DFT results

| compound | space group | system | functional | remark | result | experiment |
|---|---|---|---|---|---|---|
| monoclinic ZrO<sub>2</sub> | - | migration of the In interstitial, q=+3 | RPA+ on r2SCAN's orbitals | this method missed its lab check | activation energy for migration in the (-1 0 2) plane 2.30 eV | - |
| bixbyite Y<sub>2</sub>O<sub>3</sub> | - | migration of the Ag interstitial, q=+1 | r2SCAN meta-GGA | - | three-dimensional migration energy 0.47 eV | - |
| HfO2 | Pca21 | Br migration by the interstitial mechanism, polar orthorhombic, charge +1 | HSE06 hybrid DFT | - | ΔE<sub>m</sub> ([1 0 0] direction) 1.29 eV | - |
| zinc-blende ZnS | F-43m, No. 216 | Zn vacancy hopping, ion charge: 2, path: the easiest | r2SCAN on a learned potential's paths | - | E<sub>m</sub> 1.27 eV | - |
| Ni | Fm-3m | Co migration by the vacancy mechanism, fcc, on Ni's site, paired with a vacancy of Ni | r2SCAN meta-GGA | - | three-dimensional migration energy 1.24 eV; highest solute-jump saddle-point energy E<sub>sp</sub> 1.15 eV; activation energy of diffusion 2.75 eV; monovacancy formation energy 1.52 eV; solute-vacancy binding energy (positive = attractive) 0.01 eV | Ni (Fm-3m): activation energy of diffusion = 68.3 kcal/mol (for Co) |
| LaAlO3 | - | Li migration by the interstitial mechanism, rhombohedral, charge +1 | RPA+ on HSE06's orbitals | this method missed its lab check | three-dimensional diffusion barrier 0.65 eV | - |
| rutile GeO<sub>2</sub> | - | migration of the Ta interstitial, q=+3 | r2SCAN meta-GGA | - | ΔE<sub>m</sub> ([0 0 1] direction) 2.90 eV; upper-bound migration barrier for 3D percolation 2.96 eV | - |
| bulk 2H-WS<sub>2</sub> | - | vacancy-assisted diffusion of substitutional N on S sites, q=-1 | HSE06 hybrid DFT | - | (0 0 1) in-plane migration barrier 3.29 eV; highest solute-jump saddle-point energy E<sub>sp</sub> 3.29 eV | - |
| AlN | P63mc | Co migration by the interstitial mechanism, wurtzite, charge +1, unpaired electrons: 2 | HSE06 hybrid DFT | - | (0 0 1) in-plane migration barrier 1.59 eV | - |
| C | - | K migration by the interstitial mechanism, diamond-cubic, charge +1 | CCSD(T) embedded in RPA+ | r2SCAN's value in the smaller cell, where this and the later corrections are taken, differs from the larger cell's by 0.26 eV; The program warned of close_contact and gap_may_close | three-dimensional diffusion barrier 2.40 eV | - |
| InP | - | S migration by the interstitial mechanism, zinc-blende, charge 0 | RPA+ on HSE06's orbitals | - | three-dimensional diffusion barrier 0.98 eV | - |
| ordered zinc-blende In<sub>0.5</sub>Ga<sub>0.5</sub>As | - | migration of the Ar interstitial, q=0 | HSE06 hybrid DFT | In r2SCAN, at the highest saddle, a mostly filled level lies 0.19 eV above the host's conduction edge, so with that method's gap the defect may not hold this charge there | activation energy for migration in the (0 0 1) plane 0.87 eV | - |
| double perovskite Ca<sub>3</sub>WO<sub>6</sub> | - | Ca vacancy hopping, ion charge: 2, path: the easiest | HSE06 on a learned potential's paths | - | E<sub>m</sub> 0.91 eV | - |
| tetragonal SrTiO<sub>3</sub> | - | migration of the Cl interstitial, q=+1 | CCSD(T) embedded in RPA+ | In earlier runs, with structures that HSE06 relaxed itself, its barrier was 1.65 eV, so r2SCAN's may not suit this or the later methods; this method missed its lab check | three-dimensional diffusion barrier 1.67 eV | - |
| rutile TiO<sub>2</sub> | - | migration of the Cr interstitial, q=+3, unpaired electrons: 3 | r2SCAN meta-GGA | By the program's test, r2SCAN's top is a crossing of two electronic states, and not a smooth saddle | ΔE<sub>m</sub> ([0 0 1] direction) 1.62 eV; upper-bound migration barrier for 3D percolation 1.75 eV | - |
| fluorite-type CoSi<sub>2</sub> | - | vacancy-assisted diffusion of substitutional Mo on Co sites | r2SCAN meta-GGA | - | three-dimensional migration energy 2.65 eV; highest solute-jump saddle-point energy E<sub>sp</sub> 2.33 eV | - |
| Ni<sub>3</sub>Cu | Pm-3m, No. 221 | migration of the Ni interstitial, path: the easiest | r2SCAN on a learned potential's paths | - | E<sub>m</sub> 0.15 eV | - |
| zinc-blende GaAs | - | migration of the Ge interstitial, q=0 | RPA+ on r2SCAN's orbitals | - | three-dimensional diffusion barrier 0.83 eV | - |
| zircon-type HfSiO<sub>4</sub> | - | migration of the Fe interstitial, q=0, unpaired electrons: 2 | CCSD(T) embedded in RPA+ | The program warned of embedding_open_shell_cut; this method missed its lab check | barrier height for migration in the [0 0 1] direction 0.44 eV | - |
| MgO | - | N migration by the interstitial mechanism, rock-salt, charge -1 | RPA+ on HSE06's orbitals | this method missed its lab check | three-dimensional diffusion barrier 1.28 eV | - |
| Mo | Im-3m | B migration by the interstitial mechanism, bcc | r2SCAN meta-GGA | - | three-dimensional migration energy 1.29 eV | - |
| bulk 2H-MoS<sub>2</sub> | - | vacancy-assisted diffusion of substitutional N on S sites, q=-1, unpaired electrons: 2 | HSE06 hybrid DFT | - | (0 0 1) in-plane migration barrier 2.68 eV; highest solute-jump saddle-point energy E<sub>sp</sub> 2.68 eV | - |
| BaTi<sub>2</sub>O<sub>5</sub> | C2/m, No. 12 | Ba vacancy hopping, ion charge: 2, path: the easiest | r2SCAN on a learned potential's paths | - | E<sub>m</sub> 2.71 eV | - |
| BaTbAgTe3 | Cmcm | Ag migration by the interstitial mechanism, charge: 1, path: the easiest | HSE06 on a learned potential's paths | - | E<sub>m</sub> 0.70 eV | - |